DFT results

Task: estimate the r²SCAN result for Ti3PN (No. 63).
Answer: shear modulus 124 GPa, Young's modulus 309 GPa, Poisson ratio 0.24, density 4.98 g/cm³, hydrostatic bulk modulus 200 GPa and universal anisotropy index 0.37

Task: estimate the r²SCAN result for Er3Ni13B2 (No. 191).
Answer: shear modulus 85.6 GPa, Young's modulus 221 GPa, Poisson ratio 0.29, density 9.64 g/cm³, hydrostatic bulk modulus 175 GPa and universal anisotropy index 0.06

Q: What does r²SCAN give for ThWB4 (No. 65)?
A: The shear modulus is 200 GPa, the Young's modulus is 467 GPa, the Poisson ratio is 0.17, the density is 11.2 g/cm³, the hydrostatic bulk modulus is 235 GPa and the universal anisotropy index is 0.15.
In the lab, it shows a density of 11.25 g/cm³ (X-ray density, X-ray diffraction).

Task: estimate the r²SCAN result for AM-2 (K2TiSi3O9·H2O).
Answer: shear modulus 41.9 GPa, Young's modulus 101 GPa, Poisson ratio 0.21, density 2.70 g/cm³, hydrostatic bulk modulus 56.2 GPa and universal anisotropy index 0.20
Measurements on it find a density of 2.701 g/cm³ (powder, calculated from X-ray cell, X-ray diffraction).

Q: What does r2SCAN+U give for MnV4O5 (No. 166)?
A: The shear modulus is 94 GPa and the Young's modulus is 240 GPa.

Q: What does r2SCAN+rVV10 give for PdSe2O5 (C2/c)?
A: The shear modulus is 18 GPa and the Young's modulus is 45 GPa.

Q: What does r²SCAN give for GdRh2Si2 (I4/mmm)?
A: The shear modulus is 99.8 GPa, the Young's modulus is 248 GPa, the Poisson ratio is 0.24, the density is 8.48 g/cm³, the hydrostatic bulk modulus is 162 GPa and the universal anisotropy index is 0.17.

Q: What does r²SCAN give for tetragonal Fe2B (I4/mcm)?
A: The shear modulus is 137.6 GPa.

Q: What does r2SCAN+U give for Cs6Cr2O7 (No. 14)?
A: The shear modulus is 14.0 GPa, the Young's modulus is 37.0 GPa, the Poisson ratio is 0.32, the density is 4.79 g/cm³, the hydrostatic bulk modulus is 33.4 GPa and the universal anisotropy index is 0.25.

Q: What does r2SCAN+rVV10 give for HgIn2O4 (No. 227)?
A: The shear modulus is 39 GPa and the Young's modulus is 108 GPa.

Q: What does r²SCAN give for RhPd7 (Fm-3m)?
A: The shear modulus is 64.1 GPa, the Young's modulus is 173 GPa, the Poisson ratio is 0.35, the density is 11.8 g/cm³, the hydrostatic bulk modulus is 186 GPa and the universal anisotropy index is 0.82.

Q: What does r²SCAN give for ThIr5 (P6/mmm)?
A: The shear modulus is 104 GPa, the Young's modulus is 276 GPa, the Poisson ratio is 0.33, the density is 18.7 g/cm³, the hydrostatic bulk modulus is 264 GPa and the universal anisotropy index is 0.34.

Task: estimate the r2SCAN+U result for NiMn2V3(AsO4)6 (R3).
Answer: shear modulus 45 GPa and Young's modulus 119 GPa

Task: estimate the r²SCAN result for Na2Ir2O7 (I41md).
Answer: shear modulus 69 GPa and Young's modulus 178 GPa

Task: estimate the r²SCAN result for Pd9CuSn2 (No. 123).
Answer: shear modulus 39.8 GPa, Young's modulus 111 GPa, Poisson ratio 0.39, density 11.3 g/cm³, hydrostatic bulk modulus 169 GPa and universal anisotropy index 2.2

Q: What does r²SCAN give for Fe3Ni4 (No. 71)?
A: The shear modulus is 80.6 GPa, the Young's modulus is 212 GPa, the Poisson ratio is 0.32, the density is 8.60 g/cm³, the hydrostatic bulk modulus is 193 GPa and the universal anisotropy index is 1.2.

Q: What does r²SCAN give for CdGa2O4 (No. 62)?
A: The shear modulus is 82 GPa and the Young's modulus is 217 GPa.

Task: estimate the r2SCAN+U result for Sr3Mn2WO9 (No. 164).
Answer: shear modulus 87.7 GPa, Young's modulus 222 GPa, Poisson ratio 0.27, density 6.33 g/cm³, hydrostatic bulk modulus 159 GPa and universal anisotropy index 0.05

Task: estimate the r²SCAN result for CaScPt2Ga2 (No. 164).
Answer: shear modulus 33.7 GPa, Young's modulus 89.8 GPa, Poisson ratio 0.33, density 8.80 g/cm³, hydrostatic bulk modulus 77.6 GPa and universal anisotropy index 0.70

Task: estimate the r2SCAN+rVV10 result for C10H16Cl4N6Pd (No. 2).
Answer: shear modulus 5.1 GPa, Young's modulus 13.8 GPa, Poisson ratio 0.36, density 1.98 g/cm³, hydrostatic bulk modulus 14.6 GPa and universal anisotropy index 6.5

Task: estimate the r²SCAN result for Mg3IrCu2In3 (No. 189).
Answer: shear modulus 34.4 GPa, Young's modulus 90.2 GPa, Poisson ratio 0.31, density 7.59 g/cm³, hydrostatic bulk modulus 78.6 GPa and universal anisotropy index 0.30

Q: What does r²SCAN give for Sr4Pd5As3 (No. 187)?
A: The shear modulus is 30 GPa and the Young's modulus is 79 GPa.

Task: estimate the r²SCAN result for Mn3Ir (P63/mmc).
Answer: shear modulus 56 GPa

Q: What does r²SCAN give for LaMg4Ag2 (No. 136)?
A: The shear modulus is 22.1 GPa, the Young's modulus is 58.1 GPa, the Poisson ratio is 0.31, the density is 4.66 g/cm³, the hydrostatic bulk modulus is 51.8 GPa and the universal anisotropy index is 0.59.

Task: estimate the r2SCAN+U+rVV10 result for NaBiMnCl6 (No. 163).
Answer: shear modulus 11.1 GPa, Young's modulus 29.1 GPa, Poisson ratio 0.31, density 3.55 g/cm³, hydrostatic bulk modulus 24.6 GPa and universal anisotropy index 0.22

Task: estimate the r²SCAN result for Y8InS4 (No. 87).
Answer: shear modulus 39 GPa and Young's modulus 99 GPa

Q: What does r²SCAN give for Ba7Ir6O19 (No. 12)?
A: The shear modulus is 48 GPa and the Young's modulus is 125 GPa.

Q: What does r²SCAN give for Y4MgRh (No. 216)?
A: The shear modulus is 23.3 GPa, the Young's modulus is 61.2 GPa, the Poisson ratio is 0.31, the density is 4.89 g/cm³, the hydrostatic bulk modulus is 54.6 GPa and the universal anisotropy index is 0.01.

Task: estimate the r2SCAN+rVV10 result for ScSbO4 (P-421m).
Answer: shear modulus 102 GPa and Young's modulus 262 GPa

Q: What does r²SCAN give for Zr4NiCu (No. 124)?
A: The shear modulus is 15.6 GPa, the Young's modulus is 44.7 GPa, the Poisson ratio is 0.44, the density is 7.22 g/cm³, the hydrostatic bulk modulus is 116 GPa and the universal anisotropy index is 2.2.

Task: estimate the r²SCAN result for Ge2SbO6 (No. 15).
Answer: shear modulus 30.9 GPa, Young's modulus 78.9 GPa, Poisson ratio 0.28, density 4.78 g/cm³, hydrostatic bulk modulus 58.5 GPa and universal anisotropy index 2.3

Task: estimate the r²SCAN result for Zr3Ta (Pmmn).
Answer: shear modulus 39.6 GPa, Young's modulus 106 GPa, Poisson ratio 0.34, density 8.67 g/cm³, hydrostatic bulk modulus 109 GPa and universal anisotropy index 0.94